compound  space group  case  method  remark  result  measured
BaSrIrGe  R3m  -  r2SCAN+rVV10  -  imaginary dielectric function ε_2 (interband only) at 0.5 eV 52; imaginary dielectric function ε_2 (interband only) at 0.75 eV 25; imaginary dielectric function ε_2 (interband only) at 1 eV 16; imaginary dielectric function ε_2 (interband only) at 1.25 eV 12; imaginary dielectric function ε_2 (interband only) at 1.5 eV 10; imaginary dielectric function ε_2 (interband only) at 2 eV 9.2  -
Cs-I  -  -  r2SCAN  metallic, and in good metals electrons carry most of the heat  bulk-to-shear modulus ratio 2.77; longitudinal sound velocity 1.24 km s⁻¹; sound velocity v_T (shear mode) 0.61 km s⁻¹; v_m 0.69 km s⁻¹; T_D 41 K; glass limit of κ_lat 0.06 W m⁻¹ K⁻¹  longitudinal speed of sound 1090 m/s, or 1.09 km/s (bcc, 293 K), transverse speed of sound 590 m/s (bcc), Debye temperature 40 K (low temperature)
Ca3Ga5  Cmcm  electron transport  HSE06 with spin–orbit coupling  -  Seebeck coefficient at 900 K and a carrier concentration of 1e+18 cm⁻³ 18 μV K⁻¹; Seebeck coefficient at 900 K and a carrier concentration of 1e+19 cm⁻³ 18 μV K⁻¹; Seebeck coefficient at 900 K and a carrier concentration of 1e+21 cm⁻³ 23 μV K⁻¹  -
TaMoVCrC2  P4mm  -1% [110] uniaxial strain  r2SCAN  -  lowest zone-centre optic mode frequency (negative when imaginary) 143.8 1/cm  -
RbOsIrP2  I-4m2  -  r2SCAN  -  Os-5d N(E_F) per eV per Os atom 0.41; Ir-5d N(E_F) per eV per Ir atom 0.27; P-3p N(E_F) per eV per P atom 0.18  -
Sr2TiTaO6 (110) surface  Fm-3m  -  r2SCAN  -  surface energy per unit area 1.5 J m⁻²  -
NaLiPbSe2  C2/m  -  r2SCAN+rVV10  -  convex hull distance ΔE_hull 74 meV per atom; cohesion energy 3.26 eV per atom; mass density 5.21 g/cm^3; E_form (SOC) -0.970 eV per atom  -
LiAg5Cl6  C2/m  -  r2SCAN  -  m_e* 0.32 m0  -
ZnCrP2O7  P-1  -  r2SCAN+U and HSE06  -  static ε_r 9  -
W2MoCo3  Pmm2  neutral molybdenum antisite on the tungsten site (next to 9 Co, 1 Mo and 2 W), supercell of 36 atoms  r2SCAN  -  mean outward NN displacement Δr around the defect 0.000 Å; maximum displacement of a host atom from its unrelaxed position 0.025 Å  -
CuV2Te2O10  P-1  -  r2SCAN+U  -  convex hull distance ΔE_hull 0.0 meV per atom; mass density 5.39 g/cm^3; E_form (SOC) -1.651 eV per atom  -
K2ZrSnTe4  P2/m  -  r2SCAN+rVV10  -  plasma frequency ω_p 0.37 eV; √⟨v_F²⟩ 2.16 ×10⁵ m/s; product of electrical resistivity ρ and carrier mean free path λ 880 ×10⁻¹⁶ Ω m²; ω_p,min 0.15 eV; maximum plasma frequency 0.46 eV; resistivity × MFP along the best axis 527 ×10⁻¹⁶ Ω m²  -
ordered GaSb0.5P0.5  I-42d  -  r2SCAN  signs depend on the cell's orientation  r41 Pockels coefficient 2.21 pm/V; r63 Pockels coefficient 2.13 pm/V  -
Ruddlesden-Popper Sr2HfO4  I4/mmm  -  r2SCAN shifted to the HSE06 gap  -  photon energy hν at the 1 per micron onset of direct absorption 5.83 eV; calculated offset of the absorption onset above the band gap 0.56 eV; photon energy hν at the 10 per micron onset of direct absorption 6.24 eV; absorption coefficient at 589 nm from direct transitions 0.00 per μm; ideal solar conversion efficiency of a 0.5 micron thick PV cell without phonon-assisted absorption 0.0 %  -
BaSrSeF2  P4mm  -  r2SCAN+rVV10 shifted to the HSE06 gap  -  photon energy hν at the 1 per micron onset of direct absorption 3.49 eV; calculated offset of the absorption onset above the band gap 0.03 eV; photon energy hν at the 10 per micron onset of direct absorption 4.36 eV; absorption coefficient at 589 nm from direct transitions 0.00 per μm; ideal solar conversion efficiency of a 0.5 micron thick PV cell without phonon-assisted absorption 1.2 %  -
Sc3ZrCo  C2/m  -  r2SCAN  -  atomic volume 22 Å^3/atom  -